Calculated properties

Task: estimate the r²SCAN result for GeIr$_2$LaSn (space group P4/nmm, No. 129).
Answer: field gradient Vzz (La) 1.15 ×10²¹ V/m², field gradient's asymmetry (La) 0.00, quadrupole coupling size (La) 5.74 MHz, highest NQR line (La) 1.23 MHz, field gradient Vzz (Sn) -6.47 ×10²¹ V/m² and field gradient's asymmetry (Sn) 0.00